Calculated properties

r2SCAN+rVV10 predicts that RbNa₂NpCl₆ in R3, #146 has a shortest Na–Cl bond length of 2.72 Å, a shortest Np–Cl bond length of 2.76 Å and a shortest Rb–Cl bond length of 3.17 Å.

r2SCAN+rVV10 gives La₈Bi₃Sb₃ in C2, #5 a net magnetic moment μ of 0.25 Bohr magnetons per atom.

r²SCAN gives Rb₃Na₂MgF₉ in P-3m1, #164 a saturation magnetic polarisation Js of 0.10 T and a spin polarisation at the Fermi level of -100 %.

r²SCAN gives KBeInSiS₄ in C2, #5 a ΔHf of -0.98 eV atom⁻¹.

r²SCAN gives ScPd₆As in P4/mmm, #123 a Sc 3d partial density of states at the Fermi level per eV per Sc atom of 0.17, a Pd 4d partial density of states at the Fermi level per eV per Pd atom of 0.21, an As 4s partial density of states at the Fermi level per eV per As atom of 0.018 and an As 4p partial density of states at the Fermi level per eV per As atom of 0.50.

r²SCAN predicts that Ge₈Sn₄SeSTe₁₀ in Cm, #8 (remark: doubtful) has a mixing energy relative to Ge₄Sn₂SeTe₅ and Ge₄Sn₂STe₅ in the P3m1 structure of -0.046 meV per atom.

r2SCAN+rVV10 with HSE06 band edges gives ZrSiO₄(100) covered by Rh(111) an electron injection barrier of 2.72 eV.

SG4 gives V₂Ru₃Zn in P4/mmm, #123 a DOS within ~0.4 eV of EF of 0.709 states/eV per atom.

r²SCAN gives SrPd₂GaSi in P4/nmm, #129 a ΔHf of -0.77 eV atom⁻¹.

HSE gives BeZn₂CdTe₄ in Pm, #6 a calculated VBM–CBM gap of 2.29 eV.

r²SCAN gives LaPt₄Al₆ in P-6m2, #187 a bulk elastic modulus of 150 GPa.

r²SCAN gives Fe₂Pd₃Au in P4/mmm, #123 a net magnetic moment μ of 1.21 Bohr magnetons per atom.

r²SCAN predicts that the (0001) surface plane of TbZnSn in P6₃/mmc, #194 (top layer Tb, then Zn) has a work function of 3.10 eV.

r²SCAN predicts that YMo₆Se₄S₄ in P1, #1 has a ΔHf of -0.96 eV atom⁻¹.

r²SCAN predicts that Sr₂ZnSnO₅ in Cmc2₁, #36 has an E above hull of 67 meV per atom, an E_coh of 4.85 eV atom⁻¹, a ρ of 5.91 g/cm³ and a formation energy E_f calculated with spin–orbit coupling (SOC) of -2.349 eV atom⁻¹.

r²SCAN predicts that KCaReO₅ in P4/nmm, #129 has a Wulff-averaged surface energy of 0.27 J m-2, an area fraction of the dominant facet family in the Wulff shape of 48 %, a Wulff shape flatness of 2.69, an elongation of the crystal's equilibrium form of 1, an ECS sphericity of 0.79 and a formation energy of a 5 nm nanoparticle of -2.301 eV atom⁻¹.

r²SCAN predicts that Ru2HfGa in P4/mmm has a Ru 4d partial density of states at the Fermi level per eV per Ru atom of 0.56, a Hf 5d partial density of states at the Fermi level per eV per Hf atom of 0.28, a Ga 4s partial density of states at the Fermi level per eV per Ga atom of 0.011 and a Ga 4p partial density of states at the Fermi level per eV per Ga atom of 0.20.

r2SCAN with spin–orbit coupling gives Li8HfO6 in R-3 a split-off energy Δso of 0.066 eV, a spin splitting ΔEVB of 0.00 meV, a linear spin-splitting coefficient for holes of 0.00 eV Å, a conduction-band spin splitting of 0.00 meV and a spin-splitting parameter α of the conduction band of 0.00 eV Å.

r2SCAN+rVV10 predicts that Ag₂GeTe₂S in Cmc2₁, #36 has a mh* (∥ a) of 0.49 m_0, a c-axis hole effective mass of 1.1 m_0 and a hole effective mass along b of 1.8 m_0.

r²SCAN predicts that YMg2 in Fd-3m has a real part of the dielectric function at 633 nm of -2.0 and an imaginary relative permittivity (2nk) at 633 nm of 8.6.

HSE predicts that LaPdSb in F-43m, #216 has a calculated Eg^dir of 1.340 eV and a hole eff. mass (directional harmonic avg.) of 0.166 m_0.

LAK gives Au2CuSn in Fm-3m (at 6 GPa) a DOS within ~0.2 eV of EF of 0.269 states/eV per atom and an avg. Fermi velocity vF of 9.649 10⁵ m/s.

r²SCAN gives SrCu₃S₃ in P6₃/m, #176 a mean atomic volume of 21.1 Å^3/atom.

r²SCAN gives K₂SrP₄O₁₂ in I-4, #82 a K root mean square displacement (1D RMSD) at 298 K of 0.152 Å, a Sr root mean square displacement (1D RMSD) at 298 K of 0.091 Å, a P root mean square displacement (1D RMSD) at 298 K of 0.090 Å and an O root mean square displacement (1D RMSD) at 298 K of 0.112 Å.